When YZn3N3 [P63/mmc] (temperature: 300) is calculated with Boltzmann equation in PET-MAD, on a structure that the potential relaxed and DFT didn't, the share of the lattice thermal conductivity that is tunnelling between modes at 300 K by the Boltzmann equation in a learned potential is 3.93 %, the share of the heat-carrying phonons' scattering that is by four-phonon collisions at 300 K by the Boltzmann equation in a learned potential is 7.5 %, the free path beyond which half of the heat is carried at 300 K by the Boltzmann equation in a learned potential is 14.6 nm, the lattice thermal conductivity along a at 300 K by the Boltzmann equation in a learned potential is 8.49 W/(m K), the lattice thermal conductivity along b at 300 K by the Boltzmann equation in a learned potential is 8.49 W/(m K) and the lattice thermal conductivity along c at 300 K by the Boltzmann equation in a learned potential is 6.93 W/(m K). We ran Boltzmann equation in PET-MAD, on a structure that the potential relaxed and DFT didn't on Al₂MgSiN₄ [Pmn2₁] (temperature: 300) and found that its share of the lattice thermal conductivity that is tunnelling between modes at 300 K by the Boltzmann equation in a learned potential is 0.29 %, its share of the heat-carrying phonons' scattering that is by four-phonon collisions at 300 K by the Boltzmann equation in a learned potential is 2.0 %, its free path beyond which half of the heat is carried at 300 K by the Boltzmann equation in a learned potential is 224.5 nm, its lattice thermal conductivity along a at 300 K by the Boltzmann equation in a learned potential is 89.40 W/(m K), its lattice thermal conductivity along b at 300 K by the Boltzmann equation in a learned potential is 91.91 W/(m K) and its lattice thermal conductivity along c at 300 K by the Boltzmann equation in a learned potential is 94.09 W/(m K). We ran Boltzmann equation in PET-MAD, on a structure that the potential relaxed and DFT didn't on chalcopyrite BeSiN2 [I-42d] (temperature: 300) and found that its share of the lattice thermal conductivity that is tunnelling between modes at 300 K by the Boltzmann equation in a learned potential is 0.46 %, its share of the heat-carrying phonons' scattering that is by four-phonon collisions at 300 K by the Boltzmann equation in a learned potential is 2.1 %, its free path beyond which half of the heat is carried at 300 K by the Boltzmann equation in a learned potential is 150.7 nm, its lattice thermal conductivity along a at 300 K by the Boltzmann equation in a learned potential is 149.47 W/(m K), its lattice thermal conductivity along b at 300 K by the Boltzmann equation in a learned potential is 149.47 W/(m K) and its lattice thermal conductivity along c at 300 K by the Boltzmann equation in a learned potential is 166.51 W/(m K). When ScSbTe₃ [R3m] (temperature: 300) is calculated with Boltzmann equation in PET-MAD, on a structure that the potential relaxed and DFT didn't, the share of the lattice thermal conductivity that is tunnelling between modes at 300 K by the Boltzmann equation in a learned potential is 4.75 %, the share of the heat-carrying phonons' scattering that is by four-phonon collisions at 300 K by the Boltzmann equation in a learned potential is 10.5 %, the free path beyond which half of the heat is carried at 300 K by the Boltzmann equation in a learned potential is 18.6 nm, the lattice thermal conductivity along a at 300 K by the Boltzmann equation in a learned potential is 2.40 W/(m K), the lattice thermal conductivity along b at 300 K by the Boltzmann equation in a learned potential is 2.40 W/(m K) and the lattice thermal conductivity along c at 300 K by the Boltzmann equation in a learned potential is 0.65 W/(m K). When KBiTe2 [Fd-3m] (temperature: 300) is calculated with Boltzmann equation in PET-MAD, on a structure that the potential relaxed and DFT didn't, the share of the lattice thermal conductivity that is tunnelling between modes at 300 K by the Boltzmann equation in a learned potential is 28.25 %, the share of the heat-carrying phonons' scattering that is by four-phonon collisions at 300 K by the Boltzmann equation in a learned potential is 10.3 %, the free path beyond which half of the heat is carried at 300 K by the Boltzmann equation in a learned potential is 7.4 nm, the lattice thermal conductivity along a at 300 K by the Boltzmann equation in a learned potential is 0.83 W/(m K), the lattice thermal conductivity along b at 300 K by the Boltzmann equation in a learned potential is 0.83 W/(m K) and the lattice thermal conductivity along c at 300 K by the Boltzmann equation in a learned potential is 0.83 W/(m K). We ran Boltzmann equation in PET-MAD, on a structure that the potential relaxed and DFT didn't on Ge₂ON₂ [Cmc2₁] (temperature: 300) and found that its share of the lattice thermal conductivity that is tunnelling between modes at 300 K by the Boltzmann equation in a learned potential is 0.00 %, its share of the heat-carrying phonons' scattering that is by four-phonon collisions at 300 K by the Boltzmann equation in a learned potential is 7.0 %, its free path beyond which half of the heat is carried at 300 K by the Boltzmann equation in a learned potential is 189.1 nm, its lattice thermal conductivity along a at 300 K by the Boltzmann equation in a learned potential is 32.13 W/(m K), its lattice thermal conductivity along b at 300 K by the Boltzmann equation in a learned potential is 43.66 W/(m K) and its lattice thermal conductivity along c at 300 K by the Boltzmann equation in a learned potential is 44.23 W/(m K). When ordered Sn₀.₂Si₀.₈ [R-3m] (temperature: 300) is calculated with Boltzmann equation in PET-MAD, on a structure that the potential relaxed and DFT didn't, the share of the lattice thermal conductivity that is tunnelling between modes at 300 K by the Boltzmann equation in a learned potential is 0.53 %, the share of the heat-carrying phonons' scattering that is by four-phonon collisions at 300 K by the Boltzmann equation in a learned potential is 12.0 %, the free path beyond which half of the heat is carried at 300 K by the Boltzmann equation in a learned potential is 81.7 nm, the lattice thermal conductivity along a at 300 K by the Boltzmann equation in a learned potential is 39.33 W/(m K), the lattice thermal conductivity along b at 300 K by the Boltzmann equation in a learned potential is 39.33 W/(m K) and the lattice thermal conductivity along c at 300 K by the Boltzmann equation in a learned potential is 11.61 W/(m K). We ran Boltzmann equation in PET-MAD, on a structure that the potential relaxed and DFT didn't on Ca₃N₂ [Ia-3] (temperature: 300, grain: 20) and found that its share of the lattice thermal conductivity that is tunnelling between modes at 300 K by the Boltzmann equation in a learned potential is 15.14 %, its share of the heat-carrying phonons' scattering that is by four-phonon collisions at 300 K by the Boltzmann equation in a learned potential is 2.8 %, its free path beyond which half of the heat is carried at 300 K by the Boltzmann equation in a learned potential is 43.4 nm, its lattice thermal conductivity along a at 300 K by the Boltzmann equation in a learned potential is 5.45 W/(m K), its lattice thermal conductivity along b at 300 K by the Boltzmann equation in a learned potential is 5.45 W/(m K) and its lattice thermal conductivity along c at 300 K by the Boltzmann equation in a learned potential is 5.45 W/(m K).